First-principles data

- La5Au2N2 [Ima2]: r2SCAN+rVV10 energy above hull 62 meV/atom, cohesive energy 5.33 eV/atom, states at Fermi level 0.67 per eV per atom, unenhanced Sommerfeld coefficient 14.13 mJ/(mol K²), density 7.76 g/cm³, formation energy with spin-orbit coupling -1.081 eV/atom
- Ni12 P7 Y2 [P-6]: r²SCAN energy above hull 0.0 meV/atom, cohesive energy 4.99 eV/atom, states at Fermi level 0.47 per eV per atom, unenhanced Sommerfeld coefficient 23.3 mJ/(mol K²), density 7.12 g/cm³
- Sc2TiSi2 [P4/mbm]: r²SCAN energy above hull 62 meV/atom, cohesive energy 5.18 eV/atom, states at Fermi level 0.42 per eV per atom, unenhanced Sommerfeld coefficient 4.95 mJ/(mol K²), density 3.54 g/cm³
- Bi1 Nb3 Ti4 [P4/mmm]: r²SCAN energy above hull 55 meV/atom, cohesive energy 5.08 eV/atom, states at Fermi level 0.76 per eV per atom, unenhanced Sommerfeld coefficient 14.24 mJ/(mol K²), density 7.69 g/cm³, formation energy with spin-orbit coupling -0.021 eV/atom
- MnPtCu2 [I4/mmm]: r²SCAN energy above hull 70 meV/atom, cohesive energy 4.48 eV/atom, states at Fermi level 0.33 per eV per atom, unenhanced Sommerfeld coefficient 3.16 mJ/(mol K²), density 11.83 g/cm³, formation energy with spin-orbit coupling -0.297 eV/atom
- Mn2Pt3Cu [Pmmm]: r²SCAN energy above hull 0.0 meV/atom, cohesive energy 5.15 eV/atom, states at Fermi level 0.34 per eV per atom, unenhanced Sommerfeld coefficient 4.74 mJ/(mol K²), density 14.7 g/cm³, formation energy with spin-orbit coupling -0.562 eV/atom
- Au2 Fe1 [C2/m]: r²SCAN energy above hull 50 meV/atom, cohesive energy 3.79 eV/atom, states at Fermi level 0.47 per eV per atom, unenhanced Sommerfeld coefficient 3.30 mJ/(mol K²), density 15.63 g/cm³, formation energy with spin-orbit coupling 0.039 eV/atom
- Fe2 Ga1 V1 [P4/mmm]: r²SCAN energy above hull 88 meV/atom, cohesive energy 4.30 eV/atom, states at Fermi level 0.38 per eV per atom, unenhanced Sommerfeld coefficient 3.64 mJ/(mol K²), density 8.00 g/cm³